{"formula": "MgAg2Sn", "sg": "P4/mmm", "xc": "r2SCAN", "principal EFG component Vzz at the Sn site [×10²¹ V/m²]": -12.4, "(Vxx − Vyy)/Vzz at the Sn site": 0.00}
{"formula": "Mg2CoNiGe2", "sg": "Ibam", "xc": "r2SCAN", "magnetization M [Bohr magnetons per atom]": 0.0}
{"formula": "h-boron nitride", "case": "boron antisite on the nitrogen site paired with a beryllium substitutional on boron", "xc": "HSE06", "remark": "B_N–Be_B(+1) may not be converged; B_N(+1) may not be converged", "binding energy ((B_N–Be_B)^+ from B_N^+ + Be_B^0, > 0 is attractive) [eV]": 3.46}
{"formula": "Ce2SnBr8", "sg": "C2/m", "xc": "r2SCAN+rVV10 shifted to the HSE06 gap", "refractive index n for 589 nm light polarised at 38° to the c axis": 1.93, "index of refraction at 4° to the b-axis for a wavelength of 589 nm": 2.06, "n (λ = 589 nm, E at 40° to a)": 2.09}
{"formula": "K2NaAgCl4", "sg": "Imma", "xc": "r2SCAN+rVV10", "3p-projected electron count per K site in the occupied bands": 6.0, "VBM-referenced center of mass of the occupied K 3p partial DOS [eV]": -12.24, "4d-projected electron count per Ag site in the occupied bands": 9.9, "VBM-referenced center of mass of the occupied Ag 4d partial DOS [eV]": -1.40, "3p-projected electron count per Cl site in the occupied bands": 5.7, "VBM-referenced center of mass of the occupied Cl 3p partial DOS [eV]": -2.18}
{"formula": "FrAsS3", "sg": "Immm", "xc": "r2SCAN+rVV10 shifted to the HSE06 gap", "refractive index for 589 nm light polarised parallel to the a-axis": 2.30, "RI at 589 nm (along b)": 2.07, "refractive index nc at 589 nm": 2.30}
{"formula": "YbZnGaAl2", "sg": "I4mm", "xc": "r2SCAN", "heat of formation [eV/atom]": -0.4}
{"formula": "La2SnF8", "sg": "R-3m", "xc": "r2SCAN", "heat of formation [eV/atom]": -3.9}
{"formula": "Pnma PdSi(111) on Cmc21 Bi2GeO5(110)", "xc": "r2SCAN+rVV10", "remark": "this method failed a lab check: work of separation", "W_sep [J/m²]": 1.58}
{"formula": "RbZnI3", "sg": "Cmc21", "xc": "r2SCAN with spin–orbit coupling", "valence-band spin splitting [meV]": 0.00, "spin-splitting coefficient αVB [eV Å]": 0.07, "spin splitting ΔCB [meV]": 0.00}
{"formula": "ordered Na0.75Li0.25Br", "sg": "Cmmm", "xc": "HSE06", "calculated smallest direct band-gap energy Eg,dir [eV]": 5.61, "calculated electronic band gap Eg with SOC included [eV]": 5.42, "calculated direct band gap with SOC [eV]": 5.42}
{"formula": "Ti3Zn2Al2", "sg": "Cmmm", "xc": "r2SCAN", "(ρλ)_max (worst transport axis) [×10⁻¹⁶ Ω m²]": 55.9}
{"formula": "AgRu(SO4)2", "sg": "C2/m", "xc": "r2SCAN", "Pugh's ratio B/G": 1.96, "P-wave velocity VP [km s⁻¹]": 4.52, "shear wave velocity [km s⁻¹]": 2.49, "vm [km s⁻¹]": 2.78, "Debye temperature (ΘD) [K]": 354, "minimum lattice thermal conductivity [W/m-K]": 0.97}
{"formula": "Nb3Pd2Te", "sg": "I4/mmm", "xc": "r2SCAN", "density [g/cm³]": 8.49, "cohesion energy [eV/atom]": 5.27, "total density of states (TDOS) at EF [per eV per atom]": 0.64}
{"formula": "Rb2GeCl4", "sg": "C2/m", "xc": "PET-OMat-S (machine-learned potential)", "atomic volume [A^3/atom]": 31}
{"formula": "InBSb2", "sg": "P3m1", "xc": "PBEsol", "atomic volume [A^3/atom]": 24}
{"formula": "Al3P2Bi", "sg": "P-4m2", "xc": "r2SCAN", "calculated Eg [eV]": 0.4}
{"formula": "KAlTe2", "sg": "Cccm", "xc": "PBEsol+D3", "remark": "doubtful: it includes the strain energy of another functional's geometry", "structural energy difference relative to the C2/c form [meV/atom]": 17.67}
{"formula": "amorphous Ge0.23Sb0.28P0.14Te0.35", "xc": "r2SCAN+rVV10", "remark": "a learned potential made the glass; its conductivities tend to be high", "Cahill minimum lattice thermal conductivity at 300 K [W/m-K]": 0.32, "high-temperature limit of the Cahill-Pohl minimum thermal conductivity [W/m-K]": 0.32, "longitudinal speed of sound [km s⁻¹]": 2.67, "transverse acoustic velocity [km s⁻¹]": 1.46}
{"formula": "Y2CoNi3", "sg": "R-3m", "xc": "r2SCAN", "Bader partial charge averaged over Y sites [e]": 1.47, "Bader partial charge averaged over Co sites [e]": -0.62, "Bader partial charge averaged over Ni sites [e]": -0.78}
{"formula": "rhombohedral antimony selenide", "sg": "R-3m", "xc": "G0W0 from HSE06 with spin-orbit coupling", "E_inv (G0W0, negative for inverted bands) [eV]": 0.29, "G0W0 class margin [eV]": 0.29}
{"formula": "Ag2PtIn", "sg": "P4/mmm", "xc": "r2SCAN", "ε2 at 0.5 eV excluding the intraband (Drude) term": 93, "ε2 at 0.75 eV excluding the intraband (Drude) term": 35, "ε2 at 1 eV excluding the intraband (Drude) term": 16, "ε2 at 1.25 eV excluding the intraband (Drude) term": 10, "ε2 at 1.5 eV excluding the intraband (Drude) term": 7.7, "ε2 at 2 eV excluding the intraband (Drude) term": 8.8}
{"formula": "cadmium selenide", "sg": "P63/m", "xc": "r2SCAN+rVV10", "one-dimensional rms displacement of Cd atoms at 298 K [Å]": 0.199, "one-dimensional rms displacement of Se atoms at 298 K [Å]": 0.184}
{"formula": "CeCu2Si2", "sg": "I4/mmm", "xc": "r2SCAN", "CIE L*": 77, "CIE a*": 1, "b*": 2, "C*ab": 2}